Computed values

With LDA, we obtain for a neutral As-on-In antisite (site 2 of 3) in In3AlN3As (space group P3m1) (32-atom cell) an electronic density of states near the Fermi level (within about 0.4 eV) of 0.090 states/eV per atom.